Computed values

## MgHfSiO5 in #9
DFT-r2SCAN results
low-frequency dielectric constant: 10.9

## InAl2As3 in Pmn21
DFT-PBEsol results
remark: doubtful
low-frequency dielectric constant: 13.5